Simulation summary

PdPtSi2 [Pmc21] was studied in PET-MAD-S 1.6 (machine-learned potential), where its cell volume V equals 119.5 Å³ and its number of atoms in the cell equals 8. Ba2MgH6 [P-3m1] was studied in SCAN, where its unit cell volume (9 atoms) equals 126.0 Å³. Within DFT-PBEsol, W2VTa2C2 [I4/mmm] is found to have a cell volume V of 178.9 Å³ and a number of formula units Z of 2. NbWAl6 [P4/mmm] was studied in PET-OMat-S (machine-learned potential), where its volume of the unit cell equals 124.7 Å³, its number of formula units Z equals 1 and its volume per atom equals 15.59 Å³. Within DFT-r2SCAN, Ca4GeSi [Pmc21] is found to have a unit-cell volume of 331.9 Å³ and a number of formula units Z of 2. Within DFT-r2SCAN, La3Te [Pnma] is found to have a unit cell volume (Z = 4) of 548.8 Å³. Sb4AlP2As3 [I-4m2] was studied in PET-OMat-S (machine-learned potential), where its cell volume V equals 585.4 Å³, its number of atoms in the cell equals 20 and its volume per atom equals 29.27 Å³. Within DFT (LDA), NiAuY [Imma] is found to have a conventional cell volume of 202.3 Å³ and a number of atoms in the cell of 12. ZnLaSi [P63/mmc] was studied in DFT-PBEsol, where its unit cell volume (6 atoms) equals 130.3 Å³. Y2MoFe3 [R-3m] was studied in DFT-r2SCAN, where its unit-cell volume (hexagonal axes) equals 314.1 Å³ and its number of formula units Z equals 3. Within DFT-r2SCAN, SnNa2B3 [R-3m] is found to have a unit cell volume (hexagonal axes) of 618.8 Å³, a number of formula units Z of 6 and a volume per atom of 17.19 Å³. CuPt-ordered Ga2AsSb [R3m] was studied in DFT (LDA), where its volume of the unit cell (hexagonal axes, 12 atoms) equals 300.2 Å³.